Computed values

Formula & Symmetry & System & Functional & Remark & Result \\
\hline
Na5HF4 & C2/m & (010) biaxial strain, ε = +0.5% & DFT (LDA) & - & computed E_g (direct) 4.873 eV \\
NaSbO2 & C2/c & - & B1WC & - & computed E_g (direct) 2.259 eV \\
barium tin telluride BaSn2Te3 & C2/c & - & DFT-PBEsol & - & computed E_g (direct) 0.868 eV \\
FrLuO2 & P63/mmc & - & SG4 & - & computed E_g (direct) 2.635 eV \\
ThSeF2 & Pmmn & in the unit cell of ThSF2 & DFT (LDA) & - & computed E_g (direct) 2.082 eV \\
ordered Hf0.5Zr0.5S2 & C2/m & uniaxial strain ∥ [010]: -4.5% & rev-vdW-DF2 & - & computed E_g (direct) 0.435 eV \\
Na3Sr3Sb2Bi & P-62m & (10-10) surface, 7.1 Å film & DFT-PBEsol & - & computed E_g (direct) 0.292 eV \\
ordered AuGaS1.5Se0.5 & C2 & in the unit cell of Ag2Ga2S3Se & r2SCAN+rVV10 & - & computed E_g (direct) 1.516 eV \\
KC2N2I & C2/m & uniaxial strain ∥ [010]: +1% & hybrid DFT (HSE06) & - & computed E_g (direct) 6.091 eV \\
In4Se3S & P2/m & - & HSE12s & - & computed E_g (direct) 1.431 eV; harmonic average of the effective mass of holes over crystal directions 0.333 m_0 \\
C34H24Se2 & C2/c & - & HSE06+D3(BJ) & - & computed E_g (direct) 1.256 eV \\
ordered NbCoSi0.5Ge0.5 & P-4m2 & uniaxial strain ∥ [001]: +2.4% & SCAN & - & computed E_g (direct) 1.523 eV \\
ordered In0.6Al0.4As0.6Sb0.4 & R3m & - & hybrid DFT (HSE06) & - & computed E_g (direct) 0.197 eV \\
ordered Sc0.5Ga0.5N & P4/nmm & in the unit cell of ScInN2 & hybrid DFT (HSE06) & doubtful: a control may not isolate what it is meant to, or may not be quite as described & computed E_g (direct) 1.874 eV \\
Cs2In2As2O (010) surface & C2/m & t_film = 10.8 Å & HSEsol & - & computed E_g (direct) 1.509 eV \\
beryllium mercury telluride BeHg2Te3 & Cmc2_1 & - & TASK & - & computed E_g (direct) 1.093 eV \\
Mo3Se4Te2 & P3m1 & P = 3 GPa & r2SCANh & - & computed E_g (direct) 1.380 eV \\
potassium mercury titanium selenide K2HgTiSe4 & I-42m & - & DFT-PBEsol & - & computed E_g (direct) 1.729 eV \\
ordered In0.25Sc0.75N & R3m & - & hybrid DFT (HSE06) & - & computed E_g (direct) 2.802 eV \\
CaC2-II & C2/c & in the unit cell of EuC2 & hybrid DFT (HSE06) & doubtful: the cell isn't fully relaxed & computed E_g (direct) 4.226 eV \\
half-Heusler YNiBi & F-43m & at 4 GPa & GW (G₀W₀@PBE) & - & computed E_g (direct) 1.405 eV \\
ordered In0.5Ga0.5Al2NP2 & Cm & - & rSCAN & - & computed E_g (direct) 1.138 eV \\
RaSb2O6 & P-31m & -1.5% biaxial strain in the (0001) plane & mBJ & - & computed E_g (direct) 5.237 eV \\
aluminum selenide Al2Se5 & I4/m & uniaxial strain ∥ [100]: +1% & hybrid DFT (HSE06) & - & computed E_g (direct) 2.526 eV \\